| compound | symmetry | method | result |
|---|---|---|---|
| SrLaAg2Sn2 | P-3m1 | MS-PBEl | volume of the conventional unit cell (6 atoms) 166.0 Å³ |
| SrZnSi | P-6m2, No. 187 | DFT-PBEsol | volume of the conventional unit cell (Z = 1) 69.72 Å³ |
| Ta3Ga | Pm-3n, No. 223 | SG4 | volume of the conventional unit cell 135.7 Å³; number of atoms in the cell 8 |
| lautite (CuAsS) | Pnma | DFT-PBEsol | volume of the conventional unit cell 226.1 Å³; number of formula units Z 4 |
| Au3Sn4 | R-3m, No. 166 | DFT-HSE06 | volume of the conventional unit cell (hexagonal axes, Z = 3) 507.3 Å³ |
| body-centered cubic Sn | - | GFN1-xTB (tight binding) | volume of the conventional unit cell (2 atoms) 39.36 Å³ |
| Sn2SSe | Pmn21, No. 31 | DFT (LDA) | volume of the conventional unit cell 194.5 Å³; number of formula units Z 2 |
| Hf3TiN4 | Pm-3m, No. 221 | PET-OMat-S (machine-learned potential) | volume of the conventional unit cell 89.84 Å³; number of formula units Z 1 |
| Zr8Sn3Ge | I4mm, No. 107 | DFT-PBEsol | volume of the conventional unit cell 517.6 Å³; number of formula units Z 2 |
| Cs3H2F | Immm, No. 71 | DFT-HSE06 | volume of the conventional unit cell (12 atoms) 369.3 Å³; volume per atom 30.78 Å³ |
| MgNiGeO4 | Imma, No. 74 | PBE+U | volume of the conventional unit cell 297.6 Å³; number of formula units Z 4 |
| TaNbO5 | Cm, No. 8 | PET-OMat-S (machine-learned potential) | volume of the conventional unit cell 201.6 Å³; number of atoms in the cell 14; volume per atom 14.40 Å³ |